r²SCAN predicts that tetragonal GeNdPTh (I41md) has a unit-cell volume (16 atoms) of 430.2 Å³ and a volume per atom of 26.89 Å³.

HSE06+D3(BJ) predicts that monoclinic BrCl3Ge2Y4 (Cm) has a unit-cell volume (20 atoms) of 519.7 Å³ and a volume per atom of 25.99 Å³.

r²SCAN+U gives orthorhombic potassium lithium titanium fluoride K4LiTi5F20 (Cmmm) a unit-cell volume of 771.6 Å³ and a number of atoms in the cell of 60.

SevenNet-l3i5 (machine-learned potential) gives orthorhombic potassium sodium niobium oxide KNaNb2O6 (Amm2) a unit-cell volume of 267.6 Å³, a number of atoms in the cell of 20 and a volume per atom of 13.38 Å³.

r²SCAN+rVV10 predicts that trigonal potassium lead terbium bromide KPbTbBr6 (P-31c) has a unit-cell volume of 660.4 Å³, a number of atoms in the cell of 18 and a volume per atom of 36.69 Å³.

r²SCAN gives tetragonal lanthanum hafnium platinum germanide La2HfPt4Ge3 (P-4m2) a unit-cell volume of 201.8 Å³, a number of formula units Z of 1 and a volume per atom of 20.18 Å³.

r²SCAN gives monoclinic Al4AsPSb2 (P2/m) a unit-cell volume of 161.2 Å³, a number of formula units Z of 1 and a volume per atom of 20.14 Å³.

LDA predicts that orthorhombic Hg6SSe2Te3 (Pmm2) has a unit-cell volume (Z = 1) of 364.3 Å³.

PET-OMat-S (machine-learned potential) gives TiZr2TaSi4 (Pmm2) a unit-cell volume of 136.2 Å³ and a number of formula units Z of 1.

r²SCAN gives tetragonal praseodymium scandium antimonide PrScSb (I4/mmm) a unit-cell volume of 342.3 Å³ and a number of atoms in the cell of 12.

PBE predicts that trigonal vanadium hafnium tantalum carbide VHfTaC3 (P3m1) has a unit-cell volume (24 atoms) of 261.9 Å³ and a volume per atom of 10.91 Å³.

r²SCAN gives orthorhombic barium iridium oxide Ba4Ir3O10 (Cmce) a unit-cell volume (Z = 4) of 1016 Å³.

r²SCAN predicts that trigonal Te has a unit-cell volume (3 atoms) of 108.3 Å³ and a volume per atom of 36.11 Å³.

r²SCAN+U predicts that monoclinic CuNiO6Te2 (P21/c) has a unit-cell volume (20 atoms) of 238.8 Å³ and a volume per atom of 11.94 Å³.

PBE gives Pb2SSe (R-3m) a unit-cell volume (hexagonal axes) of 348.8 Å³ and a number of atoms in the cell of 12.

PBEsol gives trigonal Cd3MgSeTe3 (P3m1) a unit-cell volume of 259.3 Å³ and a number of atoms in the cell of 8.

r²SCAN gives triclinic Au7Ba4F32Sb (P1) a unit-cell volume (44 atoms) of 739.2 Å³.

r²SCAN gives Mg5Ag4Sn (P4/mmm) a unit-cell volume (Z = 1) of 191.4 Å³.

r²SCAN gives LiAlS2 (P-3m1) a unit-cell volume of 63.16 Å³ and a number of atoms in the cell of 4.

PBEsol gives tetragonal lithium lutetium sulfide LiLuS2 (I41/amd) a unit-cell volume (Z = 4) of 300.8 Å³ and a volume per atom of 18.80 Å³.

r²SCAN gives trigonal CsGaHN (P3m1) a unit-cell volume (Z = 1) of 66.20 Å³ and a volume per atom of 16.55 Å³.

PBE gives tetragonal niobium sulfide Nb2S5 (I4/mmm) a unit-cell volume of 484.3 Å³ and a number of formula units Z of 2.

r²SCAN+rVV10+SOC gives hexagonal intermetallic Zr5AuSn3 (P63/mcm) a unit-cell volume (18 atoms) of 388.7 Å³.

PBEsol gives rhombohedral CsO8RbSe2Sr (R3m) a unit-cell volume (hexagonal axes, 39 atoms) of 659.3 Å³.